r2SCAN predicts that NbVAl (space group Pnma) has a ρλ along the worst axis of 22.8 ×10⁻¹⁶ Ω m². r²SCAN+U+rVV10 gives Al2VCl8 (space group C2/c) (at 300 K) a phonon frequency below which 50% of the heat is carried for a grain size of 100 nm of 38 1/cm and a phonon frequency below which 90% of the heat is carried for a grain size of 100 nm of 188 1/cm. rVV10 predicts that a 2D form of VTeSe4 (space group P-1) (1 layer) has a surface electron affinity of 5.03 eV. r²SCAN+U predicts that BaNiP2O7 (space group P-1) has a Ba rms displacement from equilibrium along a, ⟨u_a²⟩^(1/2), at 298 K of 0.095 Å, an rms displacement of Ba along the b axis at 298 K of 0.093 Å, an rms thermal displacement of Ba atoms parallel to c at 298 K of 0.086 Å, a Ni rms displacement from equilibrium along a, ⟨u_a²⟩^(1/2), at 298 K of 0.072 Å, an rms displacement of Ni along the b axis at 298 K of 0.101 Å and an rms thermal displacement of Ni atoms parallel to c at 298 K of 0.080 Å. r2SCAN gives Sr2SnO4 (space group Imma) a volume per atom of 16.9 Å^3/atom. MEAM (force field) predicts that FeCo8 (space group I4/mmm) (-1.6% uniaxial strain along [100]) has a strain energy per atom of 2.244 meV per atom and an applied uniaxial stress (σ > 0 for tension) of -4.101 GPa. r²SCAN and r²SCAN+rVV10 predicts that MgCdTe2 (space group Pm) has a high-frequency relative permittivity of 5.92, an ionic contribution to the dielectric constant of 2.33, an index of refraction (n) of 2.43, a birefringence of 0.146, a sub-bandgap reflectance of 0.174 and a high-frequency polarizability α_∞ of 20.3 Å³ per formula unit. In the lab, Ti7Br16 (orthorhombic, Pnnm) shows a density of 4.63 g/cm³ (single crystal). r²SCAN+U+rVV10 gives Ti7Br16 (space group P21/c) an energy above the ground-state hull of 13 meV per atom and a ρ of 4.26 g/cm^3. r2SCAN gives Sr2Au3AlGe4 (space group P-4m2) a ρ of 8.48 g/cm^3. r2SCAN predicts that YNi5B2 (space group Immm) has an Y 4d PDOS at E_F (states/eV/Y atom) of 0.56, a Ni 3d PDOS at E_F (states/eV/Ni atom) of 0.47 and a B 2p PDOS at E_F (states/eV/B atom) of 0.31. r2SCAN gives Ag3Fe(CN)6 (space group P-31m) a μ_Fe of 0.85 μB. r²SCAN+rVV10 predicts that NaCd2ScCl8 (space group P2/m) has an electric field gradient V_zz at Sc of 2.54 ×10²¹ V/m², an EFG asymmetry parameter η at the Sc site of 0.06, a Sc quadrupolar coupling constant C_Q (absolute value) of 13.5 MHz and a highest zero-field quadrupole resonance frequency of the Sc nuclei of 2.89 MHz.